First-principles data

r²SCAN+SOC gives BaBe2(BO3)F3 (P6_3, hexagonal) a valence-band spin splitting Δ_v of 0.00 meV and a conduction band spin-splitting energy of 0.00 meV.
r²SCAN+SOC gives the rubidium calcium hydride Rb4Ca3H10 (I4/mmm, tetragonal) a valence-band spin splitting Δ_v of 0.00 meV, a valence-band spin-splitting coefficient α of 0.00 eV Å, a conduction band spin-splitting energy of 0.00 meV and a conduction-band spin-splitting constant α of 0.00 eV Å.
r²SCAN+SOC gives Y2WO3(SeO3)3 (P-1, triclinic) a valence-band spin splitting Δ_v of 0.00 meV, a valence-band spin-splitting coefficient α of 0.00 eV Å, a conduction band spin-splitting energy of 0.00 meV and a conduction-band spin-splitting constant α of 0.00 eV Å.
r²SCAN+SOC gives C17H17NO3 (P2_1/m, monoclinic) a valence-band spin splitting Δ_v of 0.00 meV, a valence-band spin-splitting coefficient α of 0.00 eV Å, a conduction band spin-splitting energy of 0.00 meV and a conduction-band spin-splitting constant α of 0.00 eV Å.